1. PuSnO (space group P4/nmm): r²SCAN volume of the conventional unit cell 126.2 Å³, number of formula units Z 2, volume per atom 21.04 Å³
2. V4ZnAsN2 (space group P-6m2): r²SCAN unit cell volume (Z = 1) 93.60 Å³
3. Ni3Se2 (trinickel diselenide) (space group Cmcm): PET-OMAD-S (machine-learned potential) cell volume (20 atoms) 267.6 Å³
4. Nb3SnC (space group Cmcm): MS-B86bl unit cell volume (20 atoms) 323.5 Å³
5. BaAg2SnS4 (space group I222): optB88-vdW volume of the unit cell (16 atoms) 406.2 Å³
6. epsilon-iron: PBEsol conventional cell volume 19.63 Å³, number of atoms in the cell 2, volume per atom 9.815 Å³
7. CrV2Te4 (space group C2/m): r²SCAN volume of the conventional unit cell (14 atoms) 344.7 Å³
8. Er(OH)Se (space group R-3m): r2SCAN+rVV10 unit cell volume (hexagonal axes, 24 atoms) 374.6 Å³
9. ZrNiAg (space group P4/nmm): r²SCAN volume of the conventional unit cell 99.54 Å³, number of atoms in the cell 6
10. lonsdaleite (C) (space group P63/mmc): SCC-DFTB+LJ (tight binding) volume of the conventional unit cell (4 atoms) 23.01 Å³
11. NiCoMoS4 (space group Pm): r2SCAN+rVV10 unit cell volume (Z = 2) 223.4 Å³
12. Ca6SO2F6 (space group P-31m): HSE06+D3(BJ) unit cell volume (15 atoms) 217.4 Å³
13. Sc3CoCu2 (space group P4/mmm): PBEsol unit cell volume 95.25 Å³, number of atoms in the cell 6
14. La2Ni2Au (space group Cmmm): r²SCAN unit cell volume 214.2 Å³, number of formula units Z 2, volume per atom 21.42 Å³
15. La2Ni4IrGe3 (space group P-4m2): r²SCAN volume of the unit cell 170.5 Å³, number of atoms in the cell 10
16. Ti5Ge3 (space group P63/mcm): r2SCANh unit cell volume 253.9 Å³, number of formula units Z 2, volume per atom 15.87 Å³
17. MgRuO4 (space group P2/c): r²SCAN conventional cell volume (12 atoms) 127.5 Å³
18. Dy2O2Te (dysprosium oxytelluride) (space group I4/mmm): MACE-MPA-0 (machine-learned potential) volume of the unit cell (Z = 2) 190.7 Å³, volume per atom 19.07 Å³
19. vacancy-ordered double perovskite rubidium hexachloroplatinate: r²SCAN conventional cell volume (36 atoms) 989.7 Å³
20. cubic PbZrO3 (space group Pm-3m): PBEsol conventional cell volume (5 atoms) 71.12 Å³
21. ordered Al0.75Ga0.25N (space group P3m1): PET-MAD-S 1.6+D3(BJ) (machine-learned potential) cell volume (16 atoms) 168.8 Å³
22. Zn6S3Se2Te (space group P3m1): Stillinger-Weber (force field) unit cell volume 270.1 Å³, number of atoms in the cell 12, volume per atom 22.51 Å³
23. HfCu6Si2 (space group P4/mmm): r²SCAN volume of the conventional unit cell (9 atoms) 116.3 Å³
24. CoTaMo4 (space group Cmmm): PBEsol volume of the unit cell (12 atoms) 180.0 Å³